At the HSE06 level, rhombohedral Cu₃VTe₃Se(0001) surface (R3m) (terminated by 3 Cu, with Se beneath, from the bulk band edges) shows a surface ionization energy of 6.06 eV.